Task: estimate the HSE06 + spin-orbit coupling result for conduction-band electrons in tetragonal ScGe2TaO8 [I-4m2].
Answer: thermopower at 900 K for a doping level of 1e+18 cm⁻³ -770 μV K⁻¹, thermopower at 900 K for a doping level of 1e+19 cm⁻³ -572 μV K⁻¹, thermopower at 900 K for a doping level of 1e+20 cm⁻³ -374 μV K⁻¹ and thermopower at 900 K for a doping level of 1e+21 cm⁻³ -181 μV K⁻¹